Simulation summary

| Crystal | Space group | System | Method | Remark | Result |
|---|---|---|---|---|---|
| intermetallic V3Fe | Pm-3n | - | r²SCAN | metallic, and in good metals electrons carry most of the heat | bulk over shear modulus 2.09; longitudinal sound speed 6.59 km/s; transverse sound speed 3.57 km/s; mean sound speed 3.98 km/s; Debye temperature 511 K; minimum lattice thermal conductivity 1.4 W/(m K) |
| Pb4ZnTiNb2O12 | Pm | - | r²SCAN | - | electrons per atom (filled shells, Ti 3d) 2.0; band centre from the valence band top (filled shells, Ti 3d) -4.42 eV; electrons per atom (filled shells, Nb 4d) 2.6; band centre from the valence band top (filled shells, Nb 4d) -5.14 eV; electrons per atom (filled shells, O 2p) 4.9; band centre from the valence band top (filled shells, O 2p) -3.64 eV |
| cobalt vanadium sulfide CoV3S6 | P6322 | - | r²SCAN | - | log moment slope with log volume 5.79; hydrostatic bulk modulus 66.9 GPa |
| V5Pd | Cmmm | -0.75% uniaxial strain along [001] | SevenNet-l3i5 (machine-learned potential) | - | lowest optical phonon at the zone centre (negative if imaginary) -56.34 cm⁻¹ |
| silver tellurate (Ag2TeO4) | C2/m | evaluated at temperature T = 300 K | r²SCAN | - | median speed (heat carriers along the best direction) 3.0 km/s; median lifetime (heat carriers along the best direction) 1.4 ps |
| intermetallic Ca4In3Sn | P4/mmm | - | r²SCAN | - | interband ε2 (3 eV) 8.3; interband ε2 (5 eV) 5.4 |
| Zr5Al2Sb | I4/mcm | 121Sb Mössbauer spectrum | r²SCAN | - | isomer shift against InSb (Sb) 2.31 mm/s; quadrupole coupling (Sb) -0.93 mm/s; field gradient Vzz (Sb) 2.12 ×10²¹ V/m²; field gradient's asymmetry (Sb) 0.00 |
| SrSnGeBr6 | P42nm | - | r²SCAN+rVV10 | - | field gradient Vzz (Sr) 1.64 ×10²¹ V/m²; field gradient's asymmetry (Sr) 0.37; quadrupole coupling size (Sr) 12.1 MHz; highest NQR line (Sr) 1.99 MHz; field gradient Vzz (Sn) -2.06 ×10²¹ V/m²; field gradient's asymmetry (Sn) 0.11 |
| La2Rh3PdAs4 | P-4m2 | - | r²SCAN | - | volume 19 Å³ per atom |
| TlHg3Sb2Br3 | Pbcm | - | r²SCAN+rVV10 | - | mean electron effective mass 0.28 electron masses |
| zinc beryllium oxide Zn3BeO4 | Pmn21 | V_Zn center, Wyck. 2a, frac. coords. 0 0.15 0 | r²SCAN with HSE06 band edges | - | emission width at 300 K (electron capture at charge -1) 0.59 eV |
| intermetallic Pd2MnIn(111) slab | Fm-3m | half a layer of Mn termination above Pd | r²SCAN | - | tensile surface stress averaged over directions 0.3 N/m |
| Bi3CmO6 | R3 | - | r²SCAN | - | electron mass (in the ab plane) 0.84 m_e; electron mass (along c) 1.9 m_e |
| barium iridium tin silicide Ba2Ir2SnSi | P4mm | Sn-119 Mossbauer data | r²SCAN+rVV10 | - | isomer shift against CaSnO3 or SnO2 (Sn) 1.80 mm/s; quadrupole splitting (Sn) 0.39 mm/s; field gradient Vzz (Sn) -4.65 ×10²¹ V/m²; field gradient's asymmetry (Sn) 0.00 |
| L12 Ni3Pt | Pm-3m | - | r²SCAN | - | volume 12 Å³ per atom |
| Tl3TeCl | C2/m | - | r²SCAN | - | mean electron effective mass 0.49 electron masses |
| C13H14OS | P-1 | - | r²SCAN+rVV10 | - | formation energy -0.1 eV per atom |
| rock salt-type HfC (110)/Nb (110) interface | - | - | r²SCAN+rVV10 | - | spacing 1.34 Å |
| intermetallic HfZn3(10-10) slab | P63/mmc | - | r²SCAN | - | work function 4.4 eV |
| intermetallic LaPdAuSn | P63mc | - | r²SCAN | - | states at the Fermi level 0.80 per eV per atom |
| SrO2 (001) (I4/mmm) with a SiS2 (010) (Ibam) overlayer | - | - | r²SCAN+rVV10 | - | work of separation 0.243 J/m²; shortest distance across 2.90 Å; interface dipole -0.0822 eV |
| NaGdGeO4 | Pnma | - | r²SCAN | - | mean phonon frequency (Na) 197 cm-1; mean phonon frequency (Gd) 136 cm-1; mean phonon frequency (Ge) 297 cm-1; mean phonon frequency (O) 432 cm-1 |
| CrZrSbO6 | P42nm | evaluated at temperature T = 300 K | r²SCAN+U | - | lattice thermal conductivity within one 100 nm grain (a) 9.5 W/(m K); lattice thermal conductivity within one 100 nm grain (b) 9.5 W/(m K); lattice thermal conductivity within one 100 nm grain (c) 8.8 W/(m K) |
| Pd2PTe3 | P-3m1 | - | r²SCAN | - | calculated band gap 0.0 eV |
| intermetallic LuFe6Ga6 | Immm | - | r²SCAN | - | electrons per atom (filled shells, Lu 5d) 2.5; band centre from the Fermi level (filled shells, Lu 5d) -2.96 eV; electrons per atom (filled shells, Lu 4f) 14; band centre from the Fermi level (filled shells, Lu 4f) -4.71 eV; electrons per atom (filled shells, Fe 3d) 6.8; band centre from the Fermi level (filled shells, Fe 3d) -2.49 eV |
| Ca3Au4Sn4 | Immm | - | r²SCAN | - | width of hyperbolic range 0.00 eV; mean interband ε2 from 800 to 2500 nm 47 |
| CaV2O6 | C2/m | - | r²SCAN+U | - | density 3.10 g/cm³; energy above competing phases -11 meV/atom |
| intermetallic BaAgBi | P63/mmc | - | r²SCAN+rVV10 | - | mean Bader basin volume (Ba) 28.9 Å³; mean Bader basin volume (Ag) 27.6 Å³; mean Bader basin volume (Bi) 41.5 Å³ |
| barium platinum silicide BaPtSi | P213 | electrons as charge carriers | r²SCAN + SOC | The undoped crystal's own electrons and holes change the coefficient by 10 μV/K or more up to 10²¹ per cm³ at 300 K, up to 10²¹ at 600 K and up to 10²¹ at 900 K, and the second set's often at heavier doping and lower temperature too. Those values, of which some even have their sign reversed, hang on the overlap, and on giving electrons and holes the same relaxation time. HSE06 gives these bands no gap | Seebeck coefficient at 900 K (doping 1e+18 per cm³) 14 μV/K; Seebeck coefficient at 900 K (doping 1e+19 per cm³) 14 μV/K; Seebeck coefficient at 900 K (doping 1e+20 per cm³) 14 μV/K; Seebeck coefficient at 900 K (doping 1e+21 per cm³) 8 μV/K |
| Tl2Y2UTe6 | C2/m | - | r²SCAN+rVV10 shifted to the HSE06 gap | - | refractive index at long wavelengths 2.85; electronic permittivity 8.11; refractive index at 589 nm 3.29; birefringence at long wavelengths 0.107; birefringence at 589 nm 0.340; onset of direct absorption at 1 per μm 1.54 eV |
| BeZnTeSe | Cc | - | GGA-PBEsol | - | formation energy -0.5 eV per atom |
| bixbyite indium(III) oxide | - | F_O–C_O | HSE06 | C_O–F_O(+7) may not be converged; C_O(+6) may not be converged | binding energy (positive if they attract) (Fermi level at the host's own trapped hole's level) -1.83 eV |